Simulation summary

At the DFT-r2SCAN level, YZnGa (space group P63/mmc, #194) shows a net moment of 0.00 μB/formula unit.
According to DFT-r2SCAN, Ru2MoGa (space group Fm-3m) has a net moment of 0.00 μB/formula unit.
At the r2SCAN+U level, Sr2MnNbO6 (space group C2/m) shows a net moment of 0.00 μB/formula unit.
At the DFT-r2SCAN level, Mo2CoNi3Si3 (space group Pnma, #62) (remark: the magnetic order is undecided) shows a net moment of 1.83 μB/formula unit.
According to r2SCAN-L, Fe4Mn8In3Ga (space group Pm-3m, #221) (remark: another spin order may be lower) has a net moment of 31.36 μB/formula unit.
At the DFT (LDA) level, CoAuCuIn (space group F-43m, #216) (remark: doubtful) shows a net moment of 0.13 μB/formula unit.
According to DFT-r2SCAN, CsCl-type MgPd (space group Pm-3m) has a net moment of 0.00 μB/formula unit.
According to rev-vdW-DF2, antimony(III) sulfide (space group R-3m, #166) has a net moment of 0.00 μB/formula unit.
According to DFT-r2SCAN, Li2Pt3As (space group R-3m, #166) has a net moment of 0.00 μB/formula unit.
According to r2SCANh, HgIr2Se4 (space group Fd-3m) has a net moment of 0.00 μB/formula unit.
According to DFT-PBE, LaCo2Zn3 (space group P6/mmm) has a net moment of 0.00 μB/formula unit.
At the DFT-HSE06 level, Au4MnS4 (space group I-42m, #121) (remark: another spin order may be lower) shows a net moment of 3.84 μB/formula unit.
At the DFT-r2SCAN level, Li5Ti3Ge2B5O20 (space group P1, #1) shows a net moment of 0.00 μB/formula unit.
According to DFT-r2SCAN, Ti6FeIn2 (space group Amm2, #38) has a net moment of 0.00 μB/formula unit.
At the DFT-r2SCAN level, NiCoAl4 (space group P3m1) (remark: another spin order may be lower) shows a net moment of 0.89 μB/formula unit.
According to DFT-r2SCAN, LaCoHf2N4 (space group P-3m1, #164) (remark: the magnetic order is undecided) has a net moment of 0.00 μB/formula unit.
According to DFT-r2SCAN, Mg3HgTl2 (space group P63/mmc, #194) has a net moment of 0.00 μB/formula unit.
At the DFT-PBEsol level, YNpSb2 (space group P4/mmm, #123) (remark: another spin order may be lower) shows a net moment of 3.91 μB/formula unit.
According to DFT-r2SCAN, Cs2MoZnF6 (space group Fm-3m, #225) (remark: another spin order may be lower) has a net moment of 2.0 μB/formula unit.
At the DFT-r2SCAN level, Cr2GaGe (space group I4/mcm, #140) shows a net moment of 0.00 μB/formula unit.
According to vdW-DF-cx, Ba2LaRhO6 (space group C2/m, #12) has a net moment of 1.94 μB/formula unit.
At the r2SCAN+rVV10 level, BiAsS3 (space group P21/c, #14) shows a net moment of 0.00 μB/formula unit.
At the r2SCAN+rVV10 level, In31RuTe16Se32 (space group Cm, #8) (remark: the magnetic order is undecided) shows a net moment of 1.00 μB/formula unit.
At the DFT-r2SCAN level, Ni25RhPd5AuGe30BAs (space group Pm, #6) shows a net moment of 0.00 μB/formula unit.
At the r2SCAN+D3(BJ) level, α-titanium tribromide (remark: other calculations of this phase find no net moment) shows a net moment of 1.0 μB/formula unit.
At the DFT-r2SCAN level, BaSrLa8Si6O26 (space group P3, #143) shows a net moment of 0.00 μB/formula unit.
According to rev-vdW-DF2, LaPSe4 (space group P21/m, #11) has a net moment of 0.00 μB/formula unit.
At the DFT-r2SCAN level, La2Co3Ru (space group Cm, #8) shows a net moment of 0.00 μB/formula unit.
According to DFT-HSE06, TiMoHfO9 (space group P4mm, #99) (remark: doubtful: it relaxed to a cell whose proportions differ from the given one's by over 8%; another spin order may be lower) has a net moment of 4.00 μB/formula unit.
According to DFT-r2SCAN, TmLu3C2O2 (space group R-3m, #166) (remark: 4f moments left out) has a net moment of 0.00 μB/formula unit.
According to r2SCAN+rVV10, Li2PbCl6 (space group P-31m, #162) has a net moment of 0.00 μB/formula unit.
At the r2SCAN+U level, Ca2CuPo4O10Cl2 (space group P-1, #2) shows a net moment of 0.00 μB/formula unit.